{"formula": "tetragonal NdCu2BiO2Se2", "sg": "P4mm, #99", "xc": "DFT-PBEsol", "maximum atom-resolved spin moment [μ_B]": 2.939}